DFT results

Q: What does r2SCAN give for ZrTi2Ga2 [P4/mbm, tetragonal]?
A: The formation energy per atom is -0.49 eV per atom.

Task: estimate the r2SCAN + SOC result for CoNi12Al3 [P4/mmm, tetragonal].
Answer: orbital moment of Co for c-axis magnetisation 0.073 μB and orbital moment per Co atom (M ∥ a) 0.078 μB

Q: What does r2SCAN give for Ba4ZrN4 [P-1, triclinic]?
A: The ⟨V_Bader⟩(Ba) is 27.0 Å³, the ⟨V_Bader⟩(Zr) is 14.0 Å³ and the ⟨V_Bader⟩(N) is 20.3 Å³.

Task: estimate the r2SCAN result for LaPtAlGe2 [I4mm].
Answer: R(450 nm) 50 %, R(550 nm) 56 %, R(633 nm) 59 % and R(650 nm) 60 %

Q: What does r2SCAN give for Cd2BiSbO6 [R-3]?
A: The formation energy per atom is -1.38 eV per atom.

Q: What does HISS give for CaEuSn4 [P2/m, monoclinic] (remark: doubtful: it relaxed to a cell whose proportions differ from the given one's by over 8%)?
A: The cell volume per atom is 31.3 Å^3/atom.

Q: What does r2SCAN give for B20 FeGe [P213]?
A: The direction-averaged coefficient of linear thermal expansion (CLTE) at 300 K is 18.6 ppm/K, the direction-averaged linear thermal expansivity at 300 K from a full quasi-harmonic calculation is 20.0 ppm/K, the electronic contribution to the CTE is 0.1 ppm/K, the mode-averaged Grüneisen parameter ⟨γ⟩ at T = 300 K is 1.95, the rate of pressure rise with temperature at constant volume at 300 K is 5.8 MPa/K and the ΔVZP/V_static is 0.74 % of volume.

Q: What does PBEsol give for a Ti2NbSi(001) slab [P4_2/n, tetragonal]?
A: The WF is 4.17 eV.

Q: What does r2SCAN give for Cr5CoIr6 [Immm, orthorhombic]?
A: The net magnetization is 0.00 μB/atom.

Task: estimate the r2SCAN result for ordered Zr0.5Ti0.5Co [Cmcm, orthorhombic].
Answer: average Bader charge of Zr 1.37 e, average Bader charge of Ti 1.29 e and average Bader charge of Co -1.33 e

Task: estimate the r2SCAN result for kesterite Ag2ZnSnTe4 (under biaxial strain of +1.5% in the (001) plane).
Answer: computed Eg 0.39 eV

Q: What does r2SCAN with HSE06's shift give for a-Si-Na-B-O (cation ratio Si:Na:B = 56:28:16) (remark: a learned potential made the glass)?
A: The computed optical band gap (Tauc) is 6.278 eV and the index of refraction at 633 nm is 1.477.

Task: estimate the r2SCAN result for an Y6ZnGe2S14(10-10) slab [P3, trigonal] (terminated by half a layer of Zn over 2 S, from the bulk band edges).
Answer: surface ionization potential (IP) 5.75 eV

Q: What does LDA give for spinel Y2CdS4 [Fd-3m]?
A: The computed Eg is 0.83 eV.

Task: estimate the r2SCAN result for the (001) surface of Ti2AlSi3 [Amm2].
Answer: r²SCAN adsorption energy of O -0.733 eV

Q: What does HSE06 give for La3Pt4Ga4 [Immm]?
A: The formation energy per atom is -1.10 eV per atom.

Task: estimate the LDA result for Mn5Ga [Cmmm, orthorhombic].
Answer: DOS within ~0.2 eV of EF 1.150 states/eV per atom, spin polarisation near the Fermi level 38.04 % and largest local spin magnetic moment μ_spin 2.414 μB

Task: estimate the r2SCAN+rVV10 result for C17H12N2O [P-1, triclinic].
Answer: average Bader charge of C 0.17 e, average Bader charge of H 0.07 e, average Bader charge of O -1.16 e and average Bader charge of N -1.27 e

Task: estimate the r2SCAN result for BaMg5Si2 [Immm, orthorhombic].
Answer: average Bader charge of Ba 1.14 e and average Bader charge of Si -3.18 e

Q: What does r2SCAN+U give for EuNpO4 [R-3m]?
A: The interband contribution to ε2 at 0.5 eV is 0.15, the interband contribution to ε2 at 0.75 eV is 0.47, the interband contribution to ε2 at 1 eV is 0.94, the interband contribution to ε2 at 1.25 eV is 0.86, the interband contribution to ε2 at 1.5 eV is 0.44 and the interband contribution to ε2 at 2 eV is 2.4.

Task: estimate the HSE06 result for ordered ZnSe0.75S0.25 [R3m, rhombohedral].
Answer: lattice contribution to the a-axis thermal conductivity at 300 K (HSE06 + BTE) 15.49 W/mK, BTE-calculated LTC along the b axis at 300 K using HSE06 15.49 W/mK, phonon thermal conductivity along c at 300 K from Boltzmann transport calculations with the HSE06 hybrid functional 13.64 W/mK, κ-weighted median phonon MFP (HSE06, BTE, 300 K) 187.9 nm, isotopically pure mean κL at 300 K (HSE06, BTE) 15.51 W/mK and τ_4ph⁻¹/τ_tot⁻¹ for heat-carrying phonons at T = 300 K (HSE06, Boltzmann equation) 13.0 %

Task: estimate the r2SCAN+rVV10 result for SrMgPF [P4/nmm, tetragonal].
Answer: elastic constant C33 81.87 GPa, elastic constant C44 32.35 GPa, ν (Hill average) 0.248, polycrystalline longitudinal sound velocity 5.571 km s⁻¹, transverse elastic wave velocity in the polycrystal 3.226 km s⁻¹ and ΘD (elastic) 395.6 K

Task: estimate the r2SCAN result for Mg3Rh4Ge [I4/mmm, tetragonal].
Answer: R(450 nm) 52 %, R(550 nm) 54 %, R(633 nm) 54 % and R(650 nm) 54 %

Task: estimate the r2SCAN result for Fe4Ni3 [P-1, triclinic].
Answer: shear modulus G 62 GPa